First-principles data

At the MACE-MPA-0 (machine-learned potential) level, LaYNb2O8 (C2) shows a unit cell volume (24 atoms) of 325.9 Å³ and a volume per atom of 13.58 Å³.
According to PBEsol, YGa4 (P21/m) has a unit cell volume (Z = 2) of 191.5 Å³ and a volume per atom of 19.15 Å³.